Computed values

KCu4As2 [R-3m] by r²SCAN => mean net atomic charge of K from Bader analysis 0.77 e, mean net atomic charge of Cu from Bader analysis 0.14 e, mean net atomic charge of As from Bader analysis -0.67 e
Sc2MgGa2 [P4/mbm] by r²SCAN => Sc-site Vzz 2.57 ×10²¹ V/m², (Vxx − Vyy)/Vzz at the Sc site 0.76, Sc quadrupolar coupling magnitude 13.7 MHz, maximum scandium nuclear quadrupole resonance (NQR) frequency 2.75 MHz, Mg-site Vzz 0.58 ×10²¹ V/m², (Vxx − Vyy)/Vzz at the Mg site 0.00